First-principles data

NbSe4 in P4/mcc
functional: r²SCAN
remark: metallic, and in good metals electrons carry most of the heat
bulk over shear modulus: 1.40
longitudinal sound speed: 4.30 km/s
transverse sound speed: 2.60 km/s
mean sound speed: 2.87 km/s
Debye temperature: 301 K
minimum lattice thermal conductivity: 0.66 W/(m K)

pseudowollastonite (CaSiO3) in C2/c, Dy on Ca's site, site 4e at 0 0.0 0.25, in the growth that favours it most
functional: r2SCAN with HSE06 band edges
formation energy with Fermi level in mid gap: -0.94 eV

Na₂S·5H₂O in No. 63
functional: HSE
calculated least direct gap: 4.75 eV
calculated band gap with spin-orbit coupling: 4.75 eV

Ba₄CaMn₂O₉ in No. 150
functional: r2SCAN+U
nearest neighbours (Mn–O): 1.88 Å
nearest neighbours (Ca–O): 2.32 Å
nearest neighbours (Ba–O): 2.65 Å

ScAu₅ in No. 123
functional: GGA-PBEsol
resistivity times mean free path, ρλ (along c): 14.71 10⁻¹⁶ Ω m²

Fd-3m Gd₂Sn₂O₇(110) with an I4₁/amd TiO₂(101) overlayer
functional: r2SCAN+rVV10 with HSE06 band edges
remark: 4f levels left out
valence offset (film less substrate): -0.04 eV
conduction offset (film less substrate): -1.00 eV

chalcopyrite silver gallium diselenide(101) surface, top layer Se, then Ga, from the bulk band edges
functional: r2SCAN+rVV10
surface ionization energy: 5.71 eV

hcp hafnium metal in No. 194, -1% biaxial strain in the (10-10) plane
functional: PET-MAD-S 1.6 (machine-learned potential)
energy relative to the unstrained cell: 2.386 meV/atom
mean in-plane stress, positive in tension: -1.664 GPa

Cr3Fe4 in I4/mmm
functional: r²SCAN
log moment slope with log volume: 1.48
hydrostatic bulk modulus: 120 GPa

P-6m2 ZrTe(10-10) on top of F-43m BeS(110)
functional: r2SCAN+rVV10 with HSE06 band edges
remark: this method failed a lab check: a barrier's change between two metals on one substrate
electron barrier: 1.46 eV
hole barrier: 2.62 eV

Zr₃PdZn₂ in No. 123
functional: r²SCAN
resistivity times mean free path along worst axis: 24.0 ×10⁻¹⁶ Ω m²

B₂PAs in No. 115, at 16 GPa
functional: HSE
calculated smallest direct gap: 1.900 eV

Nb₂NiSi₂ in No. 127
functional: r2SCAN+rVV10
formation energy: -0.57 eV per atom

TiW7 in P4/mmm
functional: linear response in r2SCAN
electron-phonon coupling λ: 0.17

MoMn₃As₃ in No. 129
functional: r2SCAN+rVV10
magnetic moment: 1.09 μB per atom

Er₂Os₃Ga₁₀ in No. 127
functional: r²SCAN
plasma frequency: 1.35 eV
rms Fermi velocity: 2.45 ×10⁵ m/s
resistivity times mean free path: 73.6 ×10⁻¹⁶ Ω m²